Computed values

## K4BeP2 (R-3m)
r2SCAN+rVV10 results
nearest neighbours (Be–P): 1.98 Å
nearest neighbours (K–P): 3.24 Å

## CdIn4Sb4S (R3m)
r2SCAN+rVV10 results
nearest neighbours (In–S): 2.51 Å
nearest neighbours (Cd–S): 2.73 Å
nearest neighbours (Cd–Sb): 2.77 Å
nearest neighbours (In–Sb): 2.79 Å

## rhombohedral Sr$_{2}$Mg$_{15}$Zn$_{2}$ (R$\bar{3}$m, rhombohedral)
r2SCAN results
nearest neighbours (Zn–Zn): 2.75 Å
nearest neighbours (Mg–Mg): 2.97 Å
nearest neighbours (Sr–Zn): 3.67 Å

## Y3IrIn5 (P-62m)
r2SCAN results
nearest neighbours (Ir–In): 2.86 Å
nearest neighbours (In–In): 2.91 Å
nearest neighbours (Y–Ir): 2.92 Å